DFT results

SnGeI4 (space group P21/m) was studied in rev-vdW-DF2, where its volume equals 38.8 Å³/atom. HfNbTiN3 (space group No. 107) was studied in PET-OMat-S (machine-learned potential), where its VRH shear modulus G equals 119.3 GPa, its Young's modulus E in the Hill approximation equals 310.5 GPa, its elastic modulus C11 equals 461.1 GPa, its elastic modulus C12 equals 229.6 GPa, its elastic modulus C13 equals 127.9 GPa and its elastic modulus C33 equals 456.7 GPa. Within r²SCAN, Ca3P2 (space group No. 164) (remark: without LO-TO splitting) is found to have a highest Γ-point phonon frequency of 280 cm⁻¹. PbHfO3 (space group No. 161) was studied in GGA-PBEsol, where its heat of formation equals -2.57 eV/atom. Mg2BiI (space group No. 122) was studied in r2SCAN+rVV10, where its net magnetic moment μ equals 0.00 μB/atom. Within r2SCAN+rVV10, LaTeBr (space group No. 59) is found to have a volume of 39.1 Å³/atom. AlB2-type YB2 (+1% uniaxial strain along [11-20]) was studied in GGA-PBEsol, where its electronic density of states near the Fermi level (within about 0.2 eV) equals 0.327 states/eV per atom, its mean Fermi velocity ⟨v_F⟩ equals 6.022 10⁵ m/s, its orientationally averaged unscreened plasma frequency equals 5.213 eV, its (ρλ)_avg over directions equals 11.48 10⁻¹⁶ Ω m², its strain energy equals 1.312 meV atom⁻¹ and its tension-positive uniaxial stress equals 3.510 GPa. Within r²SCAN, ScNiAl4 (space group No. 63) is found to have a calculated bandgap energy of 0.00 eV. Within PET-OMAD-S (machine-learned potential), HgZn2Se2Te (space group P3m1) is found to have a lowest zone-center optical phonon frequency (negative if imaginary) of 25.83 cm⁻¹. TlMnO(OH)3 (space group No. 1) was studied in r2SCAN+U+rVV10, where its volumetric mass density equals 5.58 g cm⁻³. CaAlH (space group No. 129) was studied in r²SCAN, where its net magnetic moment μ equals 0.00 μB/atom. Li4PrZnSb3 (space group R3m) (element: Li) was studied in derived from the filling of voids (a learned potential's choice of filling), where its Li insertion capacity equals 44 mAh/g. Within r²SCAN, CaSeO4 (space group Cmce) is found to have a calculated min. direct gap of 4.81 eV. Na2ScIO6 (space group No. 148) was studied in r²SCAN, where its volume equals 11.7 Å³/atom. Within r2SCAN0, TlB2F7 (space group No. 187) is found to have a heat of formation of -2.96 eV/atom. Within r²SCAN, BaHgS2 (space group No. 26) is found to have a calculated min. direct gap of 1.52 eV. Rb4Na2Pd3H6 (space group C2/m) was studied in r²SCAN, where its volumetric mass density equals 3.77 g cm⁻³, its energy above the lowest-energy combination of other phases equals 37 meV atom⁻¹ and its cohesion energy equals 2.36 eV/atom. Within r²SCAN, NiPt(CN)6 (space group No. 225) is found to have a max. atomic moment of 1.69 Bohr magnetons, a saturation magnetization of 0.00 T and an energy of the lowest non-ferromagnetic order relative to the ferromagnetic state of -2 meV per magnetic atom. Pt2ZnGa (space group P4/mmm) was studied in r2SCAN with the coupling to phonons, where its electronic heat capacity coefficient γ_el (r2SCAN functional) equals 2.90 mJ/(mol K²). The Al_As⁰ defect in Al2PAs (space group No. 115) (32-atom cell, from the pure elements) was studied in GGA-PBE (remark: doubtful: it includes the strain energy of another functional's geometry), where its formation energy E_f equals 3.88 eV. A sheet of MoTe2 (space group P21/m) (2 layers) was studied in rev-vdW-DF2, where its cleaving energy equals 0.37 J/m². AlBN2 (space group No. 115) (-1% biaxial strain in the (110) plane) was studied in PBEsol on HSE06 bands + spin-orbit coupling, where its directionally averaged electron mobility at room temperature equals 668.9 cm²/Vs, its average in-plane electron mobility at room temperature (strain plane) equals 605.4 cm²/Vs, its electron mobility perpendicular to the strained plane at room temperature equals 795.9 cm²/Vs, its directionally averaged hole mobility at room temperature equals 114.5 cm²/Vs, its average μ_h in the strain plane at room temperature equals 114.6 cm²/Vs and its component of the hole mobility tensor normal to the strained plane at room temperature equals 114.3 cm²/Vs. Within r2SCAN+rVV10, KBi2CuS4 (space group Cmc21) is found to have a shear modulus G of 23 GPa and an E of 57 GPa. RuAgCu2 (space group No. 119) was studied in GGA-PBEsol, where its electronic density of states near the Fermi level (within about 0.2 eV) equals 1.036 states/eV per atom, its mean Fermi velocity ⟨v_F⟩ equals 1.728 10⁵ m/s, its near-E_F spin polarization equals -38.38 %, its VRH shear modulus G equals 38.10 GPa, its Young's modulus E in the Hill approximation equals 106.8 GPa and its elastic modulus C11 equals 194.7 GPa.